DFT results

DFT-r2SCAN predicts that Pt$_{12}$CuIn$_{3}$ (P4/mmm, No. 123) has a ρλ figure of merit along the worst transport axis of 15.5 ×10⁻¹⁶ Ω m².

DD-r2SCANH with spin-orbit coupling gives TiMoCo2Ge2 (P-4m2) a computed energy band gap of 0.6 eV.

DFT-HSE06 gives Ti3NbRu3Co (P4mm) a computed energy band gap of 0.0 eV.

DFT-r2SCAN gives Fe$_{4}$Rh$_{2}$Pd$_{2}$Pt (C2/m, No. 12) a magnetic moment at the Rh site of 0.87 μB, a magnetic moment at the Pd site of 0.35 μB and a magnetic moment at the Pt site of 0.42 μB.